{"compound": "AgCuRuO4", "space_group": "Imma", "method": "r2SCAN+U", "VBM offset between the two spin channels [eV]": 0.05, "fully spin-polarised energy range at the bottom of the conduction band [eV]": 1.14}
{"compound": "RbCoSbF6", "space_group": "P3", "method": "r2SCAN+U", "VBM offset between the two spin channels [eV]": 0.39, "fully spin-polarised energy range at the bottom of the conduction band [eV]": 0.87}
{"compound": "KAmBr3", "space_group": "Cmcm", "method": "r2SCAN+rVV10", "VBM offset between the two spin channels [eV]": 3.70, "fully spin-polarised energy range at the bottom of the conduction band [eV]": 0.61}
{"compound": "Li2Cu2PuS4", "space_group": "C2/m", "method": "r²SCAN", "VBM offset between the two spin channels [eV]": 0.07, "fully spin-polarised energy range at the bottom of the conduction band [eV]": 1.47}
{"compound": "Rb2KPuF6", "space_group": "P21/c", "method": "r2SCAN+U", "VBM offset between the two spin channels [eV]": 4.41, "fully spin-polarised energy range at the bottom of the conduction band [eV]": 0.29}
{"compound": "Tl2HgUBr6", "space_group": "P1", "method": "r2SCAN+U", "VBM offset between the two spin channels [eV]": 0.24, "fully spin-polarised energy range at the bottom of the conduction band [eV]": 0.97}